DFT results

Task: estimate the r2SCAN result for a neutral Ni_{i} center in trigonal Ni2AgTe3 (space group P-3m1, No. 164) (supercell of 36 atoms).
Answer: greatest distance moved by any host atom 0.081 Å

Q: What does r2SCAN give for a neutral As_{i} center in monoclinic In5AlAs6 (space group Pm, No. 6) (supercell of 24 atoms)?
A: The greatest distance moved by any host atom is 0.734 Å.